Computed values

triclinic PbHg3Cd8S12 (P1) by HSEsol => computed band gap in the presence of spin-orbit coupling 1.34 eV, theoretical density 5.70 g/cm3, energy relative to competing phases 36 meV/atom
ZnSb1.5Ta0.5O6 (P42/mnm), random substitutional alloy by DFT-HSE06 => computed band gap in the presence of spin-orbit coupling 3.40 eV, computed band-gap bowing -1.06 eV
NaLi3Pa2S6 (C2/m) by DFT-r2SCAN => computed band gap in the presence of spin-orbit coupling 0.07 eV
monoclinic Hf2Zr3Ni2 (C2/m) by DFT-r2SCAN => computed band gap in the presence of spin-orbit coupling 0.00 eV